{"compound": "rhombohedral Rb₃Y₃NpSe₈ (rubidium yttrium neptunium selenide)", "space_group": "R-3m, No. 166", "method": "r²SCAN+rVV10", "distance to the convex hull [meV/atom]": 9, "cohesive energy per atom [eV atom⁻¹]": 4.76, "mass density [g/cm3]": 4.81, "spin-orbit-corrected formation energy per atom [eV atom⁻¹]": -1.951}
{"compound": "tetragonal intermetallic Fe₅Ni₄", "space_group": "I4/mmm, No. 139", "method": "r²SCAN with spin–orbit coupling", "net spin magnetization [T]": 1.94}
{"compound": "rhombohedral Mg₂TiSnO₆ (magnesium titanium tin oxide)", "space_group": "R3, No. 146", "method": "r2SCAN", "enthalpy of formation [eV atom⁻¹]": -2.75}
{"compound": "orthorhombic C₅H₆Br₂N₂O₂", "space_group": "Pnma, No. 62", "method": "r²SCAN+rVV10", "distance to the convex hull [meV/atom]": 344, "cohesive energy per atom [eV atom⁻¹]": 4.39, "mass density [g/cm3]": 2.44}